First-principles data

DFT-r2SCAN predicts that KAlP4O12 in C2/m has a K 3p orbital occupancy per atom of 6.0, a DOS-weighted average of E − E_VBM over occupied K 3p states of -10.42 eV, an Al 3p orbital occupancy per atom of 0.8, a DOS-weighted average of E − E_VBM over occupied Al 3p states of -5.78 eV, a P 3p orbital occupancy per atom of 1.2 and a DOS-weighted average of E − E_VBM over occupied P 3p states of -6.03 eV.